Computed values

PBEsol run on Cs2AuP [Cmcm] finished: unit cell volume = 532.0 Å³, number of atoms in the cell = 16
r2SCAN run on Ca2Ag2CuNi7 [Pm] finished: unit cell volume = 167.0 Å³, number of formula units Z = 1, volume per atom = 13.91 Å³
PET-OMat-S (machine-learned potential) run on CuAu-ordered InGaSb2 [P-4m2] finished: unit cell volume = 132.9 Å³, number of atoms in the cell = 4
r2SCAN run on HfTa3C4 [C2/m] finished: unit cell volume = 182.7 Å³, number of formula units Z = 2
PET-MAD-S 1.6 (machine-learned potential) run on In2GaAl3As6 [C222] finished: unit cell volume (24 atoms) = 590.6 Å³
r2SCAN run on Bi8Cu7S15 [Pm] finished: unit cell volume (Z = 1) = 698.7 Å³
HSE06 run on NaSr2LaTi4O12 [P-42m] finished: unit cell volume = 232.6 Å³, number of formula units Z = 1
r2SCAN run on CdGeO3 [C2/c] finished: unit cell volume = 520.8 Å³, number of formula units Z = 8
PBE run on GaAlN2 [Cm] finished: unit cell volume = 179.2 Å³, number of atoms in the cell = 16
r²SCAN+rVV10 run on NbPtSe5 [Cmcm] finished: unit cell volume (28 atoms) = 634.5 Å³
LDA run on Ru3Ge2 [P-6m2] finished: unit cell volume (Z = 1) = 75.32 Å³
PBEsol run on SrMg7P [I4mm] finished: unit cell volume (Z = 2) = 418.0 Å³